Computed values

At the DFT-HSE06 level, Na2CsSbO4 [I-42m] shows a computed electronic band gap of 4.26 eV.
According to DFT-HSE06, SiTe2 [Ibam] has a computed electronic band gap of 0.77 eV.
According to DFT-r2SCAN, Pd6CeO8 [Fm-3m] has a computed electronic band gap of 1.19 eV.
According to DFT-HSE06, Ga2Cu3Ag [P3m1] (in the AgCu3Al2 lattice) has a computed electronic band gap of 0.00 eV.
At the r2SCAN+rVV10 level, AlLa3Se6 [Cmc2_1] shows a computed electronic band gap of 2.17 eV.
At the DFT-PBEsol level, Sn2Pb5S7 [C2/m] (at a pressure of 2 GPa) shows a computed electronic band gap of 0.00 eV.
According to HSE12, FePdSb [P4/nmm] (spins 90° spiral) has a computed electronic band gap of 0.00 eV.
At the HISS level, Ni4SeTe3 [R3m] (remark: doubtful: it relaxed to a cell whose proportions differ from the given one's by over 8%) shows a computed electronic band gap of 0.00 eV.